crystal; symmetry; functional; result
Ni5Ge2; Cccm; r²SCAN; "convex hull distance ΔE_hull 45 meV per atom; cohesive energy 4.64 eV per atom; D(EF) 0.65 per eV per atom; Sommerfeld parameter γ from the bare DOS at EF 10.71 mJ/(mol K²); crystal density 9.00 g/cc"
Ti6GaSn2; P-62m; r²SCAN; "convex hull distance ΔE_hull 52 meV per atom; cohesive energy 4.54 eV per atom; D(EF) 0.70 per eV per atom; Sommerfeld parameter γ from the bare DOS at EF 14.85 mJ/(mol K²); crystal density 6.02 g/cc; E_form (SOC) -0.375 eV per atom"
PbSiO4; C222_1; r²SCAN; "coefficient of linear expansion at 300 K averaged over the three principal axes 21.89 ×10⁻⁶ K⁻¹; Grüneisen coefficient at a temperature of 300 K 0.491; heat capacity Cp at 300 K 105.84 J/(mol K); S_298.15 127.98 J/(mol K)"
SrCr2As2; I4/mmm; r²SCAN; "phonon contribution to the entropy (T = 50 K) 21.0 J/(mol K); phonon contribution to the entropy (T = 100 K) 64.0 J/(mol K); phonon contribution to the entropy (T = 200 K) 132.0 J/(mol K); phonon contribution to the entropy (T = 298 K) 178.0 J/(mol K); phonon contribution to the entropy (T = 600 K) 262.5 J/(mol K); phonon contribution to the entropy (T = 1000 K) 325.5 J/(mol K)"
SmPdCd; P-62m; r²SCAN; "convex hull distance ΔE_hull 0.0 meV per atom; D(EF) 0.70 per eV per atom; Sommerfeld parameter γ from the bare DOS at EF 4.92 mJ/(mol K²); crystal density 9.18 g/cc"
Nb6IrPt; Pm-3; PBEsol; "coefficient of linear expansion at 300 K averaged over the three principal axes 5.937 ×10⁻⁶ K⁻¹; Grüneisen coefficient at a temperature of 300 K 1.732; heat capacity Cp at 300 K 195.92 J/(mol K); S_298.15 274.24 J/(mol K)"
V2MoN3; R32; r²SCAN; "coefficient of linear expansion at 300 K averaged over the three principal axes 4.812 ×10⁻⁶ K⁻¹; Grüneisen coefficient at a temperature of 300 K 1.622; heat capacity Cp at 300 K 105.78 J/(mol K); S_298.15 74.70 J/(mol K)"
VZn3; Pm-3m; PBEsol+DMFT; coefficient of the T-linear term in the electronic heat capacity 7.224 mJ/(mol K²)
La2Zn7Ga; P-4m2; r²SCAN; "convex hull distance ΔE_hull 14 meV per atom; cohesive energy 2.52 eV per atom; D(EF) 0.53 per eV per atom; Sommerfeld parameter γ from the bare DOS at EF 12.6 mJ/(mol K²); crystal density 6.89 g/cc"
K3Na2AlGe2S8; P1; first-order quasi-harmonic phonons in HSE06 (with r2SCAN's k-mesh correction); "HSE06 direction-averaged linear CTE at 300 K 35.5 ×10⁻⁶ K⁻¹; thermodynamic Grüneisen parameter at 300 K calculated with the HSE06 hybrid functional 1.03; HSE06 thermal pressure coefficient at 300 K 1.43 MPa/K; HSE06 bulk modulus (Reuss average) at 300 K 12.3 GPa; constant-pressure heat capacity Cp at 300 K (HSE06) 376 J/(mol K); HSE06 volume at 300 K including vibrational effects 27.90 Å³/atom"
Nb2W2RuC5; P3m1; PBEsol+DMFT; coefficient of the T-linear term in the electronic heat capacity 9.47 mJ/(mol K²)
TaMnCoAl; F-43m; r²SCAN; "heat capacity at 50 K and constant volume 10.8 J/(mol K); heat capacity at 100 K and constant volume 41.2 J/(mol K); heat capacity at 200 K and constant volume 76.4 J/(mol K); heat capacity at 298 K and constant volume 88.0 J/(mol K); heat capacity at 600 K and constant volume 96.8 J/(mol K); heat capacity at 1000 K and constant volume 98.8 J/(mol K)"
Mg2Ir12Si7; P-6; r²SCAN; "convex hull distance ΔE_hull 24 meV per atom; cohesive energy 6.43 eV per atom; D(EF) 0.25 per eV per atom; Sommerfeld parameter γ from the bare DOS at EF 12.2 mJ/(mol K²); crystal density 13.85 g/cc; E_form (SOC) -0.618 eV per atom"
RuIrGa2; Fm-3m; PBEsol+DMFT; coefficient of the T-linear term in the electronic heat capacity 2.672 mJ/(mol K²)
Ni3Zn5; I4/mmm; r²SCAN; "convex hull distance ΔE_hull 23 meV per atom; cohesive energy 2.87 eV per atom; D(EF) 0.35 per eV per atom; Sommerfeld parameter γ from the bare DOS at EF 6.64 mJ/(mol K²); crystal density 8.63 g/cc"
TiMn2Pt8; C2/m; r²SCAN; "convex hull distance ΔE_hull 90 meV per atom; cohesive energy 5.76 eV per atom; D(EF) 0.73 per eV per atom; Sommerfeld parameter γ from the bare DOS at EF 18.8 mJ/(mol K²); crystal density 17.23 g/cc; E_form (SOC) -0.597 eV per atom"